DFT results

compound	symmetry	method	result
C20H22N8Pd	P-1	r2SCAN+rVV10	volume of the conventional unit cell (51 atoms) 459.5 Å³
A15 SnTa₃	-	PBEsol	unit-cell volume (Z = 2) 145.8 Å³
Bi₂UY	P4/mmm	HSEsol	volume of the conventional unit cell 123.8 Å³; number of atoms in the cell 4; volume per atom 30.95 Å³
NbVO4	I41/a	r2SCAN+U	conventional cell volume (24 atoms) 242.6 Å³; volume per atom 10.11 Å³
PtCu₃	Pm3̄m	PET-OMat-S (machine-learned potential)	volume of the conventional unit cell (4 atoms) 51.36 Å³
GaCdSbTe	R3m	LDA	volume of the conventional unit cell (hexagonal axes, 12 atoms) 362.2 Å³
Ca₂BaNP	P4/mmm	PET-OMAD-S (machine-learned potential)	volume of the unit cell 119.8 Å³; number of atoms in the cell 5; volume per atom 23.95 Å³
Hg₃MgTe₄	P4̄3m	SCAN	unit cell volume 272.3 Å³; number of formula units Z 1; volume per atom 34.04 Å³
CrHfSi₂C₄	P3m1	r2SCAN	unit cell volume (Z = 1) 95.38 Å³
PtAs2	Pa-3	r2SCAN	cell volume V 217.1 Å³; number of formula units Z 4
Mo₂VC₂	R3̄m	r2SCAN+rVV10	volume of the unit cell (hexagonal axes, 15 atoms) 164.4 Å³
Ag₂GeS₃	Cmc2₁	HSE06	unit-cell volume (24 atoms) 544.8 Å³; volume per atom 22.70 Å³
PbSnMo	Ima2	r2SCAN+SOC	unit cell volume 260.2 Å³; number of atoms in the cell 12; volume per atom 21.68 Å³
NbTiBi₂O₇	C2	r2SCAN	unit cell volume 595.3 Å³; number of formula units Z 4
Pb₂SSe	R3̄m	PBE	volume of the conventional unit cell (hexagonal axes, 12 atoms) 341.8 Å³; volume per atom 28.48 Å³
Ga₂AgNaTe₄	I4̄2m	HSE06	unit-cell volume 518.1 Å³; number of formula units Z 2